isotropic Eliashberg theory in r2SCAN gives vanadium disilicide (VSi2) (No. 22) (spin-orbit: if heavy) a superconducting temperature by isotropic Eliashberg theory in r2SCAN, with any correction for spin-orbit coupling of 0.0 K.